Calculated properties

GdAl7Nb8O32 [Pm] by DFT (r2SCAN) => cell volume (48 atoms) 585.1 Å³
τ-boride Ta2Co21B6 by DFT (r2SCAN) => cell volume 1141 Å³, number of atoms in the cell 116
Si3C2Ge [P3m1] by GFN1-xTB (tight binding) => cell volume 184.2 Å³, number of formula units Z 2, volume per atom 15.35 Å³
rubidium indium iodide Rb5In4I9 [P4/mmm] by r²SCAN+rVV10 => cell volume 702.7 Å³, number of formula units Z 1
lanthanum nickel germanide LaNiGe3 [I4mm] by DFT (r2SCAN) => cell volume (Z = 2) 187.9 Å³
tungsten nitride WN [Cm] by PET-OMat-S (machine-learned potential) => cell volume 89.01 Å³, number of formula units Z 4
lithium mercury phosphide Li4HgP2 [Cc] by r²SCAN+rVV10 => cell volume 435.4 Å³, number of atoms in the cell 28
Hf2ZrTi3Nb3Pd3 [Cmm2] by DFT (PBEsol) => cell volume 413.7 Å³, number of formula units Z 2
calcium iridium silicide CaIr2Si2 [I4/mmm] by r²SCAN+rVV10 => cell volume 165.2 Å³, number of formula units Z 2
Mg2Hg4Se5Te [P3m1] by r²SCAN+SOC => cell volume 351.5 Å³, number of atoms in the cell 12
cesium cobalt oxide CsCo2O4 [I-4] by r²SCAN+U => cell volume (14 atoms) 269.9 Å³
ZrCuSiAs-type LaZnAsO by DFT (PBEsol) => cell volume (Z = 2) 146.8 Å³, volume per atom 18.35 Å³
V2NP [P63/mmc] by MS-PBEl => cell volume 87.75 Å³, number of formula units Z 2
rubidium silver vanadium telluride Rb2Ag2VTe4 [C222] by r²SCAN+rVV10 => cell volume (Z = 2) 596.7 Å³
Cs2Ca2Si3O9 [Pc] by DFT (r2SCAN) => cell volume 535.4 Å³, number of formula units Z 2
Al3B5N8 [Pmm2] by DFT-LDA => cell volume (Z = 1) 165.1 Å³, volume per atom 10.32 Å³
potassium yttrium telluride KYTe2 [R-3m] by r²SCAN+rVV10 => cell volume (hexagonal axes) 419.5 Å³, number of formula units Z 3
NbWMo [Fmm2] by DFT (r2SCAN) => cell volume (Z = 4) 196.9 Å³
indium gallium aluminum antimonide In3Ga3AlSb7 [R3m] by DFT (PBEsol) => cell volume (hexagonal axes) 1311 Å³, number of atoms in the cell 42, volume per atom 31.21 Å³
titanium bismuth aluminum oxide TiBi2AlO6 [R3] by PET-OMat-S (machine-learned potential) => cell volume (hexagonal axes) 364.7 Å³, number of formula units Z 3, volume per atom 12.16 Å³
RbKMg2Bi2 [P4mm] by r²SCAN+rVV10 => cell volume 205.1 Å³, number of atoms in the cell 6
Ru [Fm-3m] by SevenNet-l3i5 (machine-learned potential) => cell volume (4 atoms) 55.92 Å³
La4SbP2O [Cmcm] by r²SCAN+rVV10 => cell volume 888.0 Å³, number of formula units Z 4
stannite-type Cu2ZnGeSe4 by r²SCAN+rVV10 => cell volume 343.4 Å³, number of formula units Z 2
PNbC2 [P63mc] by rev-vdW-DF2 => cell volume (8 atoms) 94.22 Å³, volume per atom 11.78 Å³
Lu6In3PN2 [C2/m] by PET-OMat-S (machine-learned potential) => cell volume (Z = 2) 508.8 Å³, volume per atom 21.20 Å³
Ca3GeO5 [P-43m] by rigid-ion Morse (force field) => cell volume 133.5 Å³, number of atoms in the cell 9
Y-Ni-Al compound YNiAl5 [P4/mmm] by DFT (r2SCAN) => cell volume 119.9 Å³, number of formula units Z 1
Pd-Ni compound PdNi2 [C2/c] by EAM (force field) => cell volume (Z = 4) 148.9 Å³
NaGeI3 [R3m] by PET-OMat-S (machine-learned potential) => cell volume (hexagonal axes) 713.6 Å³, number of formula units Z 3
hafnium tin carbide Hf4SnC3 [P63/mmc] by PET-OMAD-S (machine-learned potential) => cell volume 234.6 Å³, number of atoms in the cell 16
Ag(BF4)F [P4/n] by DFT (r2SCAN) => cell volume (14 atoms) 176.8 Å³, volume per atom 12.63 Å³